Computed values

According to PBEsol, NaSbW2O8 (I-4) has a volume of 13 Å³ per atom.
At the PBEsol level, Mg3HgZnS5 (R3m) (+0.5% biaxial strain in the (11-20) plane) shows a volume of 23 Å³ per atom.
At the r2SCAN level, tetragonal Cr$_{7}$Ge (P4/nmm) shows a volume of 13 Å³ per atom.
At the r²SCAN+rVV10 level, NaScGa2Cl6 (P21/c) shows a volume of 25 Å³ per atom.
According to vdW-DF3-opt1, MgHg2Zn3Te6 (P3m1) has a volume of 31 Å³ per atom.
At the r²SCAN+rVV10 level, cubic Ti$_{4}$SnTe$_{8}$ (F$\bar{4}$3m) shows a volume of 29 Å³ per atom.
At the r2SCAN level, tetragonal NbRh$_{3}$Ga$_{2}$ (P4/mmm) shows a volume of 14 Å³ per atom.
According to r2SCAN, Zr2TeSe (P21/c) (2 + 2 superlattice) has a volume of 23 Å³ per atom.
According to PBEsol, MgHg2Zn5Te8 (P3m1) has a volume of 30 Å³ per atom.
According to r2SCAN, tetragonal Rb$_{5}$Nb$_{3}$OF$_{18}$ (I4cm) has a volume of 17 Å³ per atom.
At the r2SCAN level, orthorhombic LaCuGa$_{2}$ (Cmmm) shows a volume of 20 Å³ per atom.
At the r²SCAN+rVV10 level, C14H13CoNO7 (P-1) shows a volume of 9 Å³ per atom.
According to PET-OMat-S (machine-learned potential), monoclinic CsInBr$_{2}$ (C2/c) (remark: doubtful: it relaxed to a cell whose proportions differ from the given one's by over 8%) has a volume of 46 Å³ per atom.
According to PET-OMAD-S+D3(BJ) (machine-learned potential), hexagonal Ga$_{4}$TeSe$_{3}$ (P6$_{3}$mc) (+0.5% strain applied along the [1$\bar{1}$00] axis) has a volume of 24 Å³ per atom.
According to r²SCAN+rVV10, monoclinic Cs$_{2}$Ag$_{2}$SrI$_{6}$ (C2/m) has a volume of 45 Å³ per atom.
According to optPBE-vdW, Al4P3As (Amm2) has a volume of 22 Å³ per atom.